Computed values

[HSE06+MBD-FI (on r2SCAN+rVV10's structures)] TaSeCl3 (space group Cmce, No. 64), scheme: MBD-FI, parts: layers: HSE06 exfoliation energy per unit area with many-body dispersion (MBD-FI) = 11.2 meV/Å^2